Computed values

crystal & symmetry & functional & calculated band-gap energy [eV] \\
\hline
hexagonal Sc$_3$NiAl$_3$Ge$_2$ & #189 & r²SCAN & 0.00 \\